{"compound": "Sr2NiO3Cl", "system": "(100) thin film, thickness: approx. 8 Å", "method": "PBEsol+DMFT", "electronic specific heat coefficient C_el/T [mJ/(mol K²)]": 47.642}
{"compound": "YGa3", "space_group": "Pm-3m", "method": "DFT-PBEsol", "lowest q = 0 optical phonon frequency ν_opt (minus sign if imaginary) [cm⁻¹]": 90.57, "orientation-averaged linear thermal expansion coefficient α_L(300 K) [×10⁻⁶ K⁻¹]": 17.72, "Grüneisen parameter at 300 K": 1.868, "isobaric heat capacity at 300 K [J/(mol K)]": 100.12, "entropy at 298.15 K [J/(mol K)]": 155.04}
{"compound": "monoclinic W5Nb3", "space_group": "Pm", "method": "PBEsol+DMFT", "electronic specific heat coefficient C_el/T [mJ/(mol K²)]": 15.544}
{"compound": "orthorhombic V4CrAl3", "space_group": "Pmmn", "method": "DFT-r2SCAN", "cohesive energy [eV atom⁻¹]": 4.29, "density of states at the Fermi level [per eV per atom]": 0.73, "bare Sommerfeld coefficient [mJ/(mol K²)]": 13.84, "density [g/cm³]": 4.89}
{"compound": "tetragonal SmTiGe", "space_group": "I4/mmm", "method": "PBEsol+DMFT", "electronic specific heat coefficient C_el/T [mJ/(mol K²)]": 18.219}
{"compound": "rhombohedral K3Ag3As2", "space_group": "R-3m", "method": "r2SCAN+rVV10", "S_vib(50 K) [J/(mol K)]": 61.6, "S_vib(100 K) [J/(mol K)]": 152.0, "S_vib(200 K) [J/(mol K)]": 273.6, "S_vib(298 K) [J/(mol K)]": 350.4, "S_vib(600 K) [J/(mol K)]": 487.2, "S_vib(1000 K) [J/(mol K)]": 588.8}
{"compound": "hexagonal RbSr(CO3)F", "space_group": "P-6m2", "method": "DFT-r2SCAN", "C_v(50 K) [J/(mol K)]": 45.5, "C_v(100 K) [J/(mol K)]": 86.1, "C_v(200 K) [J/(mol K)]": 114.8, "C_v(298 K) [J/(mol K)]": 129.5, "C_v(600 K) [J/(mol K)]": 153.3, "C_v(1000 K) [J/(mol K)]": 165.2}
{"compound": "tetragonal Pt5GaSn", "space_group": "P4/mmm", "method": "DFT-r2SCAN", "E above hull [meV/atom]": 57, "cohesive energy [eV atom⁻¹]": 5.34, "density of states at the Fermi level [per eV per atom]": 0.46, "bare Sommerfeld coefficient [mJ/(mol K²)]": 7.49, "density [g/cm³]": 16.41, "ΔH_f (incl. SOC) [eV atom⁻¹]": -0.377}
{"compound": "orthorhombic FeRh2", "space_group": "Cmmm", "method": "DFT-r2SCAN", "E above hull [meV/atom]": 60, "cohesive energy [eV atom⁻¹]": 5.28, "density of states at the Fermi level [per eV per atom]": 0.92, "bare Sommerfeld coefficient [mJ/(mol K²)]": 6.51, "density [g/cm³]": 10.81}
{"compound": "Rh5Ga2Al", "space_group": "Pbam", "method": "DFT-r2SCAN", "E above hull [meV/atom]": 16, "cohesive energy [eV atom⁻¹]": 5.20, "density of states at the Fermi level [per eV per atom]": 0.57, "bare Sommerfeld coefficient [mJ/(mol K²)]": 10.72, "density [g/cm³]": 10.37}
{"compound": "orthorhombic MnB4", "space_group": "Pnnm", "system": "uniaxial strain ∥ [001]: +1.5%", "method": "PBEsol+DMFT", "electronic specific heat coefficient C_el/T [mJ/(mol K²)]": 10.490}
{"compound": "tetragonal UNiSb2", "space_group": "P4/nmm", "method": "DFT-r2SCAN", "E above hull [meV/atom]": 30, "cohesive energy [eV atom⁻¹]": 4.34, "density of states at the Fermi level [per eV per atom]": 0.66, "bare Sommerfeld coefficient [mJ/(mol K²)]": 6.24, "density [g/cm³]": 10.03, "ΔH_f (incl. SOC) [eV atom⁻¹]": -0.531}
{"compound": "tetragonal CaIrPN", "space_group": "P4/nmm", "method": "DFT-r2SCAN", "E above hull [meV/atom]": 0.0, "cohesive energy [eV atom⁻¹]": 5.50, "density of states at the Fermi level [per eV per atom]": 0.15, "bare Sommerfeld coefficient [mJ/(mol K²)]": 1.44, "density [g/cm³]": 7.61, "ΔH_f (incl. SOC) [eV atom⁻¹]": -1.139}
{"compound": "Sr6ZrO8", "space_group": "Fm-3m", "method": "r2SCAN, quasi-harmonic to first order, at constant pressure, with the electrons' part, if any", "C_P (r²SCAN, T = 300 K) [J/(mol K)]": 328}
{"compound": "cubic WNiCuAl", "space_group": "F-43m", "method": "DFT-r2SCAN", "lowest q = 0 optical phonon frequency ν_opt (minus sign if imaginary) [cm⁻¹]": 141.3, "orientation-averaged linear thermal expansion coefficient α_L(300 K) [×10⁻⁶ K⁻¹]": 10.64, "Grüneisen parameter at 300 K": 2.198, "isobaric heat capacity at 300 K [J/(mol K)]": 97.76, "entropy at 298.15 K [J/(mol K)]": 143.80}
{"compound": "hexagonal La3S5", "space_group": "P6_3/mcm", "method": "DFT-r2SCAN", "E above hull [meV/atom]": 69, "cohesive energy [eV atom⁻¹]": 5.63, "density of states at the Fermi level [per eV per atom]": 0.06, "bare Sommerfeld coefficient [mJ/(mol K²)]": 1.20, "density [g/cm³]": 5.00}
{"compound": "Sc2Sn", "space_group": "P63/mmc", "method": "r2SCAN, harmonic", "high-to-low edge ratio of the lowest-lying vibrational band gap at the r2SCAN level (1 if no gap opens)": 1, "r2SCAN-calculated energy of zero-point motion [meV/atom]": 29.2, "vibrational contribution to the entropy at 298 K using the r²SCAN functional [J/(mol K)]": 103.2}
{"compound": "hexagonal AgBaAs", "space_group": "P-6m2", "method": "DFT-PBEsol", "entropy at 298.15 K [J/(mol K)]": 133.95}
{"compound": "orthorhombic Pd5Sn3", "space_group": "Cmmm", "method": "DFT-r2SCAN", "E above hull [meV/atom]": 65, "cohesive energy [eV atom⁻¹]": 4.24, "density of states at the Fermi level [per eV per atom]": 0.36, "bare Sommerfeld coefficient [mJ/(mol K²)]": 6.80, "density [g/cm³]": 10.77, "ΔH_f (incl. SOC) [eV atom⁻¹]": -0.451}
{"compound": "Nb3IrPt2", "space_group": "P4/mmm", "method": "DFT-r2SCAN", "E above hull [meV/atom]": 0.0, "cohesive energy [eV atom⁻¹]": 6.98, "density of states at the Fermi level [per eV per atom]": 0.61, "bare Sommerfeld coefficient [mJ/(mol K²)]": 8.64, "density [g/cm³]": 14.84, "ΔH_f (incl. SOC) [eV atom⁻¹]": -0.678}
{"compound": "Co3Ir", "space_group": "Pmmn", "method": "DFT-r2SCAN", "E above hull [meV/atom]": 19, "cohesive energy [eV atom⁻¹]": 5.31, "density of states at the Fermi level [per eV per atom]": 0.76, "bare Sommerfeld coefficient [mJ/(mol K²)]": 7.16, "density [g/cm³]": 13, "ΔH_f (incl. SOC) [eV atom⁻¹]": 0.017}
{"compound": "cubic Y3GaO", "space_group": "Pm-3m", "method": "DFT-r2SCAN", "E above hull [meV/atom]": 89, "cohesive energy [eV atom⁻¹]": 5.14, "density of states at the Fermi level [per eV per atom]": 0.54, "bare Sommerfeld coefficient [mJ/(mol K²)]": 6.35, "density [g/cm³]": 5.68}
{"compound": "tetragonal La5YMg4", "space_group": "P4/mmm", "method": "DFT-r2SCAN", "E above hull [meV/atom]": 18, "cohesive energy [eV atom⁻¹]": 3.15, "density of states at the Fermi level [per eV per atom]": 0.87, "bare Sommerfeld coefficient [mJ/(mol K²)]": 20.4, "density [g/cm³]": 4.49}
{"compound": "Sr6ScAl(BO3)6", "space_group": "R-3", "method": "r2SCAN, harmonic", "high-to-low edge ratio of the lowest-lying vibrational band gap at the r2SCAN level (1 if no gap opens)": 1.18, "r2SCAN-calculated energy of zero-point motion [meV/atom]": 90.9, "vibrational contribution to the entropy at 298 K using the r²SCAN functional [J/(mol K)]": 550}